Computed values

- L10 FePd in P4/mmm: r2SCAN permittivity at 633 nm (ε1) -8.4, permittivity at 633 nm (ε2) 22